Simulation summary

We ran PET-OMAD-S (machine-learned potential) on MgAg2SnS4 (I-42m) and found that its unit cell volume is 371.4 Å³, its number of formula units Z is 2 and its volume per atom is 23.21 Å³.

We ran r2SCAN on Zn4Rh2Y (P4_2/mnm, No. 136) and found that its unit cell volume (14 atoms) is 226.7 Å³ and its volume per atom is 16.19 Å³.

We ran BLYP on orthorhombic Cr7C3 and found that its unit cell volume is 389.6 Å³, its number of atoms in the cell is 40 and its volume per atom is 9.740 Å³.

We ran rev-vdW-DF2 on Pb2ZnO3 (P4/nmm, No. 129) and found that its unit cell volume (12 atoms) is 227.1 Å³.